Simulation summary

According to RPBE, In2 Rh1(1 0 0) surface [P4/mmm] has an adsorption energy of CO by RPBE of -0.95 eV.

According to RPBE, Ni1 O15 V9(0 1 -2) surface [P-1] (slab: large) has an adsorption energy of CO by RPBE of -1.50 eV.